DFT results

1. Na2HPO3 in P21/c, electrons: r2SCAN + SOC Seebeck coefficient at 600 K (doping 1e+18 per cm³) -677 μV/K, Seebeck coefficient at 600 K (doping 1e+19 per cm³) -479 μV/K, Seebeck coefficient at 600 K (doping 1e+20 per cm³) -282 μV/K, Seebeck coefficient at 600 K (doping 1e+21 per cm³) -96 μV/K
2. SrCu₂F₈ in I422, conduction-band electrons: HSE06 + SOC (remark: The electrons are so heavy that they may hop rather than move in bands, which the calculation assumes) Seebeck coefficient at 600 K (doping 1e+18 per cm³) -806 μV/K, Seebeck coefficient at 600 K (doping 1e+19 per cm³) -608 μV/K, Seebeck coefficient at 600 K (doping 1e+20 per cm³) -410 μV/K, Seebeck coefficient at 600 K (doping 1e+21 per cm³) -212 μV/K
3. YOF in Fddd, conduction-band electrons: HSE06 + SOC Seebeck coefficient at 600 K (doping 1e+18 per cm³) -506 μV/K, Seebeck coefficient at 600 K (doping 1e+19 per cm³) -311 μV/K, Seebeck coefficient at 600 K (doping 1e+20 per cm³) -134 μV/K
4. NdRh₃C in Pm-3m, holes: hybrid DFT (HSE06) Seebeck coefficient at 600 K (doping 1e+18 per cm³) -8 μV/K, Seebeck coefficient at 600 K (doping 1e+19 per cm³) -8 μV/K, Seebeck coefficient at 600 K (doping 1e+20 per cm³) -8 μV/K, Seebeck coefficient at 600 K (doping 1e+21 per cm³) 2 μV/K
5. LaGaF₆ in Fm-3m, conduction-band electrons: r2SCAN + SOC (remark: The electrons are so heavy that they may hop rather than move in bands, which the calculation assumes) Seebeck coefficient at 600 K (doping 1e+18 per cm³) -877 μV/K, Seebeck coefficient at 600 K (doping 1e+19 per cm³) -679 μV/K, Seebeck coefficient at 600 K (doping 1e+20 per cm³) -481 μV/K, Seebeck coefficient at 600 K (doping 1e+21 per cm³) -284 μV/K
6. SrCa₈Sb₆ in R-3, holes: HSE06 + SOC Seebeck coefficient at 600 K (doping 1e+18 per cm³) 516 μV/K, Seebeck coefficient at 600 K (doping 1e+19 per cm³) 320 μV/K, Seebeck coefficient at 600 K (doping 1e+20 per cm³) 144 μV/K, Seebeck coefficient at 600 K (doping 1e+21 per cm³) 41 μV/K
7. Y₃In₃TiS₈ in R-3m, holes: HSE06 + SOC Seebeck coefficient at 600 K (doping 1e+18 per cm³) 240 μV/K, Seebeck coefficient at 600 K (doping 1e+19 per cm³) 240 μV/K, Seebeck coefficient at 600 K (doping 1e+20 per cm³) 92 μV/K
8. DyCuW2O8 in P-1, holes: r2SCAN + SOC (remark: The undoped crystal's own electrons and holes change the coefficient by 10 μV/K or more up to 10¹⁸ per cm³ at 900 K, and the second set's often at heavier doping and lower temperature too. Those values hang on the gap, and on giving electrons and holes the same relaxation time. r2SCAN usually makes a gap too narrow. In the DFT code and without spin-orbit coupling, HSE06 gives these bands a gap of 2.37 eV) Seebeck coefficient at 600 K (doping 1e+18 per cm³) 751 μV/K, Seebeck coefficient at 600 K (doping 1e+19 per cm³) 552 μV/K, Seebeck coefficient at 600 K (doping 1e+20 per cm³) 355 μV/K, Seebeck coefficient at 600 K (doping 1e+21 per cm³) 165 μV/K
9. CuSbS₃ in R-3, holes: r2SCAN + SOC (remark: The undoped crystal's own electrons and holes change the coefficient by 10 μV/K or more up to 10¹⁸ per cm³ at 300 K, up to 10¹⁹ at 600 K and up to 10²⁰ at 900 K, and the second set's often at heavier doping and lower temperature too. Those values, of which some even have their sign reversed, hang on the gap, and on giving electrons and holes the same relaxation time. r2SCAN usually makes a gap too narrow. HSE06 gives these bands a gap of 0.86 eV) Seebeck coefficient at 600 K (doping 1e+18 per cm³) -89 μV/K, Seebeck coefficient at 600 K (doping 1e+19 per cm³) 273 μV/K, Seebeck coefficient at 600 K (doping 1e+20 per cm³) 309 μV/K, Seebeck coefficient at 600 K (doping 1e+21 per cm³) 130 μV/K
10. CsYbBr₃ in Pm-3m, holes: HSE06 + SOC (remark: The holes are so heavy that they may hop rather than move in bands, which the calculation assumes) Seebeck coefficient at 600 K (doping 1e+18 per cm³) 882 μV/K, Seebeck coefficient at 600 K (doping 1e+19 per cm³) 684 μV/K, Seebeck coefficient at 600 K (doping 1e+20 per cm³) 485 μV/K, Seebeck coefficient at 600 K (doping 1e+21 per cm³) 286 μV/K
11. NaPF₆ in Fm-3m, holes: HSE06 + SOC (remark: The holes are so heavy that they may hop rather than move in bands, which the calculation assumes) Seebeck coefficient at 600 K (doping 1e+18 per cm³) 900 μV/K, Seebeck coefficient at 600 K (doping 1e+19 per cm³) 702 μV/K, Seebeck coefficient at 600 K (doping 1e+20 per cm³) 504 μV/K, Seebeck coefficient at 600 K (doping 1e+21 per cm³) 304 μV/K
12. Ca₃SiO in Pnma, conduction-band electrons: HSE06 + SOC Seebeck coefficient at 600 K (doping 1e+18 per cm³) -459 μV/K, Seebeck coefficient at 600 K (doping 1e+19 per cm³) -270 μV/K, Seebeck coefficient at 600 K (doping 1e+20 per cm³) -112 μV/K
13. Bi₂O₂(SeO₄) in Ccce, conduction-band electrons: r2SCAN + SOC Seebeck coefficient at 600 K (doping 1e+18 per cm³) -523 μV/K, Seebeck coefficient at 600 K (doping 1e+19 per cm³) -327 μV/K, Seebeck coefficient at 600 K (doping 1e+20 per cm³) -148 μV/K, Seebeck coefficient at 600 K (doping 1e+21 per cm³) -33 μV/K
14. TeF₄ in P2₁2₁2₁, holes: r2SCAN + SOC Seebeck coefficient at 600 K (doping 1e+18 per cm³) 745 μV/K, Seebeck coefficient at 600 K (doping 1e+19 per cm³) 547 μV/K, Seebeck coefficient at 600 K (doping 1e+20 per cm³) 350 μV/K, Seebeck coefficient at 600 K (doping 1e+21 per cm³) 162 μV/K
15. matlockite-type CaHBr, holes: r2SCAN + SOC Seebeck coefficient at 600 K (doping 1e+18 per cm³) 671 μV/K, Seebeck coefficient at 600 K (doping 1e+19 per cm³) 474 μV/K, Seebeck coefficient at 600 K (doping 1e+20 per cm³) 286 μV/K, Seebeck coefficient at 600 K (doping 1e+21 per cm³) 156 μV/K
16. Se2O5 in P21/c, electrons: HSE06 + SOC Seebeck coefficient at 600 K (doping 1e+18 per cm³) -740 μV/K, Seebeck coefficient at 600 K (doping 1e+19 per cm³) -541 μV/K, Seebeck coefficient at 600 K (doping 1e+20 per cm³) -344 μV/K, Seebeck coefficient at 600 K (doping 1e+21 per cm³) -152 μV/K
17. InGeSe3 in P-31m, electrons: r2SCAN + SOC Seebeck coefficient at 600 K (doping 1e+18 per cm³) -338 μV/K, Seebeck coefficient at 600 K (doping 1e+19 per cm³) -157 μV/K, Seebeck coefficient at 600 K (doping 1e+20 per cm³) -53 μV/K
18. ErVO4 in I41/amd, electrons: hybrid DFT (HSE06) Seebeck coefficient at 600 K (doping 1e+18 per cm³) -600 μV/K, Seebeck coefficient at 600 K (doping 1e+19 per cm³) -402 μV/K, Seebeck coefficient at 600 K (doping 1e+20 per cm³) -212 μV/K, Seebeck coefficient at 600 K (doping 1e+21 per cm³) -70 μV/K
19. NbO₂F in Ima2, conduction-band electrons: r2SCAN + SOC Seebeck coefficient at 600 K (doping 1e+18 per cm³) -663 μV/K, Seebeck coefficient at 600 K (doping 1e+19 per cm³) -464 μV/K, Seebeck coefficient at 600 K (doping 1e+20 per cm³) -266 μV/K, Seebeck coefficient at 600 K (doping 1e+21 per cm³) -81 μV/K
20. LaAgSb2 in P4/nmm, holes: r2SCAN + SOC (remark: The undoped crystal's own electrons and holes change the coefficient by 10 μV/K or more up to 10²¹ per cm³ at 300 K, up to 10²¹ at 600 K and up to 10²¹ at 900 K, and the second set's often at heavier doping and lower temperature too. Those values, of which some even have their sign reversed, hang on the overlap, and on giving electrons and holes the same relaxation time. r2SCAN can close a real gap) Seebeck coefficient at 600 K (doping 1e+21 per cm³) -38 μV/K
21. SnSe3 in P21/m, holes: r2SCAN + SOC (remark: The undoped crystal's own electrons and holes change the coefficient by 10 μV/K or more up to 10²⁰ per cm³ at 300 K, up to 10²⁰ at 600 K and up to 10²¹ at 900 K, and the second set's often at heavier doping and lower temperature too. Those values hang on the overlap, and on giving electrons and holes the same relaxation time. r2SCAN can close a real gap. HSE06 gives these bands no gap) Seebeck coefficient at 600 K (doping 1e+18 per cm³) 18 μV/K, Seebeck coefficient at 600 K (doping 1e+19 per cm³) 19 μV/K, Seebeck coefficient at 600 K (doping 1e+20 per cm³) 24 μV/K, Seebeck coefficient at 600 K (doping 1e+21 per cm³) 30 μV/K
22. Nb₃TeCl₇ in P-3m1, holes: r2SCAN + SOC (remark: The undoped crystal's own electrons and holes change the coefficient by 10 μV/K or more up to 10¹⁸ per cm³ at 600 K and up to 10²⁰ at 900 K, and the second set's often at heavier doping and lower temperature too. Those values, of which some even have their sign reversed, hang on the gap, and on giving electrons and holes the same relaxation time. r2SCAN usually makes a gap too narrow. HSE06 gives these bands a gap of 1.57 eV; The holes are so heavy that they may hop rather than move in bands, which the calculation assumes) Seebeck coefficient at 600 K (doping 1e+18 per cm³) 582 μV/K, Seebeck coefficient at 600 K (doping 1e+19 per cm³) 542 μV/K, Seebeck coefficient at 600 K (doping 1e+20 per cm³) 345 μV/K, Seebeck coefficient at 600 K (doping 1e+21 per cm³) 147 μV/K
23. SrGaGeH in P3m1, conduction-band electrons: HSE06 + SOC Seebeck coefficient at 600 K (doping 1e+18 per cm³) -586 μV/K, Seebeck coefficient at 600 K (doping 1e+19 per cm³) -388 μV/K, Seebeck coefficient at 600 K (doping 1e+20 per cm³) -196 μV/K, Seebeck coefficient at 600 K (doping 1e+21 per cm³) -59 μV/K
24. Rb₂Mg(H₂P₂O₇)₂·2H₂O in P-1, conduction-band electrons: r2SCAN + SOC Seebeck coefficient at 600 K (doping 1e+18 per cm³) -498 μV/K, Seebeck coefficient at 600 K (doping 1e+19 per cm³) -302 μV/K, Seebeck coefficient at 600 K (doping 1e+20 per cm³) -127 μV/K
25. SrGaSn in P6₃/mmc, conduction-band electrons: HSE06 + SOC Seebeck coefficient at 600 K (doping 1e+18 per cm³) -15 μV/K, Seebeck coefficient at 600 K (doping 1e+19 per cm³) -16 μV/K, Seebeck coefficient at 600 K (doping 1e+20 per cm³) -17 μV/K, Seebeck coefficient at 600 K (doping 1e+21 per cm³) -28 μV/K
26. BaZrO₃ in R-3c, conduction-band electrons: r2SCAN + SOC Seebeck coefficient at 600 K (doping 1e+18 per cm³) -634 μV/K, Seebeck coefficient at 600 K (doping 1e+19 per cm³) -437 μV/K, Seebeck coefficient at 600 K (doping 1e+20 per cm³) -247 μV/K, Seebeck coefficient at 600 K (doping 1e+21 per cm³) -98 μV/K
27. Sr₂V₂O₇ in C2/m, holes: HSE06 + SOC Seebeck coefficient at 600 K (doping 1e+18 per cm³) 776 μV/K, Seebeck coefficient at 600 K (doping 1e+19 per cm³) 577 μV/K, Seebeck coefficient at 600 K (doping 1e+20 per cm³) 380 μV/K, Seebeck coefficient at 600 K (doping 1e+21 per cm³) 194 μV/K
28. β-tridymite SiO₂, conduction-band electrons: HSE06 + SOC Seebeck coefficient at 600 K (doping 1e+18 per cm³) -521 μV/K, Seebeck coefficient at 600 K (doping 1e+19 per cm³) -325 μV/K, Seebeck coefficient at 600 K (doping 1e+20 per cm³) -143 μV/K
29. Ga4As3P in P-43m, holes: HSE06 + SOC Seebeck coefficient at 600 K (doping 1e+18 per cm³) 554 μV/K, Seebeck coefficient at 600 K (doping 1e+19 per cm³) 358 μV/K, Seebeck coefficient at 600 K (doping 1e+20 per cm³) 184 μV/K, Seebeck coefficient at 600 K (doping 1e+21 per cm³) 74 μV/K
30. La(CO₃)F in P-62m, holes: r2SCAN + SOC Seebeck coefficient at 600 K (doping 1e+18 per cm³) 830 μV/K, Seebeck coefficient at 600 K (doping 1e+19 per cm³) 632 μV/K, Seebeck coefficient at 600 K (doping 1e+20 per cm³) 434 μV/K, Seebeck coefficient at 600 K (doping 1e+21 per cm³) 234 μV/K
31. thortveitite (Sc₂Si₂O₇), holes: r2SCAN + SOC Seebeck coefficient at 600 K (doping 1e+18 per cm³) 814 μV/K, Seebeck coefficient at 600 K (doping 1e+19 per cm³) 616 μV/K, Seebeck coefficient at 600 K (doping 1e+20 per cm³) 418 μV/K, Seebeck coefficient at 600 K (doping 1e+21 per cm³) 228 μV/K
32. BaSrBi2O6 in P21, electrons: HSE06 + SOC Seebeck coefficient at 600 K (doping 1e+18 per cm³) -474 μV/K, Seebeck coefficient at 600 K (doping 1e+19 per cm³) -283 μV/K, Seebeck coefficient at 600 K (doping 1e+20 per cm³) -142 μV/K, Seebeck coefficient at 600 K (doping 1e+21 per cm³) -58 μV/K